Computed values

r2SCAN+U predicts that CsFeBP₃O₁₁ (#62) has a single-crystal elastic constant C44 of 37.7 GPa, a single-crystal elastic constant C55 of 52.6 GPa and a single-crystal elastic constant C66 of 41.8 GPa.

r²SCAN gives Zn₃GeF₈ (#8) (remark: elastically unstable) a single-crystal elastic constant C44 of 6.8 GPa, a single-crystal elastic constant C55 of 9.1 GPa, a single-crystal elastic constant C66 of -0.7 GPa, a single-crystal elastic constant C15 of -7.2 GPa, a single-crystal elastic constant C25 of -0.4 GPa and a single-crystal elastic constant C35 of -0.3 GPa.

r²SCAN gives CuGe₃P₄ (#31) a single-crystal elastic constant C44 of 39.1 GPa, a single-crystal elastic constant C55 of 48.9 GPa and a single-crystal elastic constant C66 of 55.3 GPa.

r2SCAN+rVV10 gives KLiCeS₃ (#11) a single-crystal elastic constant C44 of 21.1 GPa, a single-crystal elastic constant C55 of 16.5 GPa, a single-crystal elastic constant C66 of 20.5 GPa, a single-crystal elastic constant C15 of 4.2 GPa, a single-crystal elastic constant C25 of 3.0 GPa and a single-crystal elastic constant C35 of 9.3 GPa.

r2SCAN+rVV10 predicts that Y₅BiSe₄ (#12) has a single-crystal elastic constant C44 of 33.1 GPa, a single-crystal elastic constant C55 of 52.2 GPa, a single-crystal elastic constant C66 of 74.5 GPa, a single-crystal elastic constant C15 of -11.6 GPa, a single-crystal elastic constant C25 of -24.3 GPa and a single-crystal elastic constant C35 of 33.8 GPa.

r²SCAN predicts that Mg₄Rh₃ (#139) has a single-crystal elastic constant C11 of 172 GPa, a single-crystal elastic constant C12 of 73.1 GPa, a single-crystal elastic constant C13 of 68.9 GPa, a single-crystal elastic constant C33 of 98.9 GPa, a single-crystal elastic constant C44 of 67.0 GPa and a single-crystal elastic constant C66 of 71.2 GPa.

r²SCAN predicts that CaAg2GaS4 (I-42m) has a single-crystal elastic constant C11 of 117 GPa, a single-crystal elastic constant C12 of 59.5 GPa, a single-crystal elastic constant C13 of 30.0 GPa, a single-crystal elastic constant C33 of 82.7 GPa, a single-crystal elastic constant C44 of 13.3 GPa and a single-crystal elastic constant C66 of 19.2 GPa.

r²SCAN predicts that monoclinic Nb6C5 (C2/m) has a single-crystal elastic constant C44 of 181 GPa, a single-crystal elastic constant C55 of 194 GPa, a single-crystal elastic constant C66 of 164 GPa, a single-crystal elastic constant C15 of -23.2 GPa, a single-crystal elastic constant C25 of 25.2 GPa and a single-crystal elastic constant C35 of 1.5 GPa.

r2SCAN+rVV10 predicts that Sr₂LaYSe₄ (#10) has a single-crystal elastic constant C11 of 110 GPa, a single-crystal elastic constant C12 of 31.3 GPa, a single-crystal elastic constant C13 of 46.4 GPa, a single-crystal elastic constant C22 of 109 GPa, a single-crystal elastic constant C23 of 46.3 GPa and a single-crystal elastic constant C33 of 94.7 GPa.

r²SCAN predicts that Co4Ga (P-1) has a single-crystal elastic constant C24 of 3.8 GPa, a single-crystal elastic constant C25 of 45.4 GPa, a single-crystal elastic constant C26 of -3.4 GPa, a single-crystal elastic constant C34 of -1.9 GPa, a single-crystal elastic constant C35 of -4.6 GPa and a single-crystal elastic constant C36 of -9.3 GPa.

r2SCAN+rVV10 gives HgZn₃Te₄ (#31) a single-crystal elastic constant C11 of 79.4 GPa, a single-crystal elastic constant C12 of 38.4 GPa, a single-crystal elastic constant C13 of 28.5 GPa, a single-crystal elastic constant C22 of 79.6 GPa, a single-crystal elastic constant C23 of 28.5 GPa and a single-crystal elastic constant C33 of 97.6 GPa.

r²SCAN gives L12 MgAg₃ (#221) a single-crystal elastic constant C11 of 100 GPa, a single-crystal elastic constant C12 of 81.8 GPa and a single-crystal elastic constant C44 of 46.1 GPa.

r²SCAN predicts that BaSrZn₂F₈ (#82) has a single-crystal elastic constant C16 of 11.0 GPa.

r²SCAN predicts that CsH₅I₂O₆F₄ (#14) has a single-crystal elastic constant C11 of 52.7 GPa, a single-crystal elastic constant C12 of 8.6 GPa, a single-crystal elastic constant C13 of 14.3 GPa, a single-crystal elastic constant C22 of 29.5 GPa, a single-crystal elastic constant C23 of 12.1 GPa and a single-crystal elastic constant C33 of 26.1 GPa.

r²SCAN predicts that AgBi2F8 (C2/m) has a single-crystal elastic constant C44 of 23.4 GPa, a single-crystal elastic constant C55 of 27.9 GPa, a single-crystal elastic constant C66 of 9.0 GPa, a single-crystal elastic constant C15 of -17.3 GPa, a single-crystal elastic constant C25 of -4.4 GPa and a single-crystal elastic constant C35 of -9.4 GPa.

r2SCAN+rVV10 gives C₆H₁₂Cl₆N₈O₂P₆ (#2) a single-crystal elastic constant C44 of 4.8 GPa, a single-crystal elastic constant C55 of 8.9 GPa, a single-crystal elastic constant C66 of 3.8 GPa, a single-crystal elastic constant C14 of -0.5 GPa, a single-crystal elastic constant C15 of -0.7 GPa and a single-crystal elastic constant C16 of 0.8 GPa.

r2SCAN+U predicts that VP₂O₇ (#4) has a single-crystal elastic constant C44 of 79.5 GPa, a single-crystal elastic constant C55 of 38.5 GPa, a single-crystal elastic constant C66 of 57.9 GPa, a single-crystal elastic constant C15 of -26.4 GPa, a single-crystal elastic constant C25 of -37.8 GPa and a single-crystal elastic constant C35 of -22.5 GPa.

r²SCAN predicts that LaMgPdGe₂ (#119) has a single-crystal elastic constant C11 of 153 GPa, a single-crystal elastic constant C12 of 57.8 GPa, a single-crystal elastic constant C13 of 60.2 GPa, a single-crystal elastic constant C33 of 153 GPa, a single-crystal elastic constant C44 of 66.0 GPa and a single-crystal elastic constant C66 of 51.1 GPa.

r²SCAN predicts that SrNi₂Cu (#160) has a single-crystal elastic constant C11 of 183 GPa, a single-crystal elastic constant C12 of 62.1 GPa, a single-crystal elastic constant C13 of 23.5 GPa, a single-crystal elastic constant C33 of 120 GPa, a single-crystal elastic constant C44 of 13.7 GPa and a single-crystal elastic constant C14 of 6.1 GPa.

r²SCAN predicts that Sm₃WO₆(BO₃) (#173) has a single-crystal elastic constant C11 of 231 GPa, a single-crystal elastic constant C12 of 99.6 GPa, a single-crystal elastic constant C13 of 92.2 GPa, a single-crystal elastic constant C33 of 230 GPa and a single-crystal elastic constant C44 of 58.8 GPa.

r²SCAN gives Mo₂AlSi (#99) a single-crystal elastic constant C11 of 341 GPa, a single-crystal elastic constant C12 of 115 GPa, a single-crystal elastic constant C13 of 149 GPa, a single-crystal elastic constant C33 of 356 GPa, a single-crystal elastic constant C44 of 167 GPa and a single-crystal elastic constant C66 of 156 GPa.

r²SCAN predicts that CaZr₂TeO₈ (#65) has a single-crystal elastic constant C44 of 61.1 GPa, a single-crystal elastic constant C55 of 92.2 GPa and a single-crystal elastic constant C66 of 41.0 GPa.

r²SCAN predicts that Mg₂Ni₂Ge₃ (#12) has a single-crystal elastic constant C11 of 165 GPa, a single-crystal elastic constant C12 of 52.1 GPa, a single-crystal elastic constant C13 of 64.3 GPa, a single-crystal elastic constant C22 of 189 GPa, a single-crystal elastic constant C23 of 90.0 GPa and a single-crystal elastic constant C33 of 158 GPa.

r2SCAN+U predicts that AgFe₂Mo₃O₁₂ (#2) has a single-crystal elastic constant C44 of 20.1 GPa, a single-crystal elastic constant C55 of 20.9 GPa, a single-crystal elastic constant C66 of 16.2 GPa, a single-crystal elastic constant C14 of -1.3 GPa, a single-crystal elastic constant C15 of -12.3 GPa and a single-crystal elastic constant C16 of -0.1 GPa.